| crystal | symmetry | method | result |
|---|---|---|---|
| RbCa2InBr6 | P21/m | r2SCAN+rVV10 | total spin moment 0.00 μB/formula unit |
| Ni9CdInSnN3 | R3m | r²SCAN | total magnetic moment 0.00 μB per formula unit |
| monoclinic GaGe₂Si₄As | C2/m, No. 12 | r²SCAN | net moment 0.00 μB/formula unit |
| AcGeO2N | P21 | HSE06 | total magnetic moment 0.00 μB/formula unit |